First-principles data

With PBEsol, we obtain for B1 RbCl a volume of the conventional unit cell of 280.4 Å³ and a number of atoms in the cell of 8.
Calculations on Co₄Ni₆CuAg [No. 139] with PBEsol yield a volume of the conventional unit cell of 263.8 Å³ and a number of atoms in the cell of 24.
With HSE06, we obtain for CeC₂ [No. 139] a unit cell volume of 85.13 Å³, a number of atoms in the cell of 6 and a volume per atom of 14.19 Å³.
With PBEsol, we obtain for NbPd3Au5 [Imm2] a volume of the unit cell (18 atoms) of 290.0 Å³.
With PBEsol, we obtain for SiGeC2 [Pmn21] a volume of the unit cell of 92.98 Å³ and a number of formula units Z of 2.
Calculations on GeO [No. 129] with r²SCAN+rVV10 yield a volume of the conventional unit cell of 54.32 Å³, a number of formula units Z of 2 and a volume per atom of 13.58 Å³.
Calculations on BaCa₂O₃ [No. 71] with MACE-MPA-0 (machine-learned potential) yield a unit cell volume (Z = 2) of 209.8 Å³.
Calculations on ordered In₀.₂₅Ga₀.₂₅Al₀.₅P [No. 160] with GFN1-xTB (tight binding) yield a conventional cell volume (hexagonal axes, 24 atoms) of 547.5 Å³ and a volume per atom of 22.81 Å³.
Calculations on LiMgPtPb [No. 216] with PBEsol yield a unit cell volume of 283.1 Å³ and a number of formula units Z of 4.
With optB88-vdW, we obtain for TiGeO4 [I-4m2] a cell volume V (12 atoms) of 138.2 Å³.
Calculations on ordered Al₀.₅InGa₀.₅O₃ [No. 187] with PBEsol yield a unit-cell volume of 112.3 Å³ and a number of atoms in the cell of 10.
With PBEsol, we obtain for ordered Mg₀.₂₅Cd₀.₇₅S [No. 160] a cell volume (hexagonal axes) of 581.4 Å³ and a number of atoms in the cell of 24.
Calculations on Sc₂PdIn [No. 123] with r2SCAN yield a unit-cell volume of 80.44 Å³, a number of atoms in the cell of 4 and a volume per atom of 20.11 Å³.
Calculations on TiNi₂Zn [No. 123] with HSE06 yield a unit-cell volume (Z = 1) of 50.53 Å³.
With r2SCAN, we obtain for RbGaTe₂ [No. 40] a conventional cell volume (Z = 4) of 688.3 Å³.
Calculations on Li₂HfWO₆ [No. 83] with PET-MAD-S 1.6 (machine-learned potential) yield a cell volume V (Z = 1) of 115.1 Å³ and a volume per atom of 11.51 Å³.